crystal & space group & functional & cell volume V [Å³] & number of formula units Z \\
\hline
LiZrPdIn & F-43m, cubic & SCAN & 271.9 & 4 \\